- HoAlTeO6 (space group P-31c): r²SCAN hole mass (in the ab plane) 5.1 m_e, hole mass (along c) 2.5 m_e
- C6H6OS4 (space group Cc): r2SCAN+rVV10 shifted to the HSE06 gap refractive index at long wavelengths 1.92, electronic permittivity 3.67, refractive index at 589 nm 1.97, birefringence at long wavelengths 0.269, birefringence at 589 nm 0.303, Abbe number 20
- Ru4ScY (space group F-43m): r²SCAN interband ε2 (0.5 eV) 78, interband ε2 (0.75 eV) 68, interband ε2 (1 eV) 54, interband ε2 (1.25 eV) 52, interband ε2 (1.5 eV) 55, interband ε2 (2 eV) 47
- KCuFeS2 (space group I-4m2): r²SCAN quadrupole coupling size (S) 5.15 MHz, highest NQR line (S) 2.60 MHz
- GaLa3O6 (space group Cmc21), interstitial O (O(i)): r2SCAN with HSE06 band edges (remark: further charges may be stable) zero phonon line (electron capture at charge 0) 3.03 eV, classical barrier to nonradiative capture (electron capture at charge 0) 0.00 eV
- IrNi2 (space group P-6m2): r²SCAN (remark: doubtful) lowest optical phonon at the zone centre (negative if imaginary) -196.1 cm⁻¹
- F-43m TiCoSb(100) on Fm-3m MgO(100): r2SCAN+rVV10 work of separation 1.01 J/m², shortest distance across 1.96 Å, interface dipole 0.878 eV
- pyrite-type O2Si, 3 GPa: r²SCAN static dielectric constant 14; vs observed: O2Si (amorphous, vitreous silica) at ambient pressure: static permittivity = 4